SnO2 [C2/c]
functional: PET-OMAD-S (machine-learned potential)
unit cell volume: 382.3 Å³
number of atoms in the cell: 24

MoWS2Se2 [Cm, monoclinic]
functional: HSE06+D3(BJ)
unit cell volume: 213.5 Å³
number of formula units Z: 2

Sc2SnTe4 [C2/m]
functional: r2SCAN+rVV10
unit cell volume: 446.6 Å³
number of atoms in the cell: 14

BaB2S3O13 [Pnma, orthorhombic]
functional: DFT (r2SCAN)
unit cell volume: 959.9 Å³
number of formula units Z: 4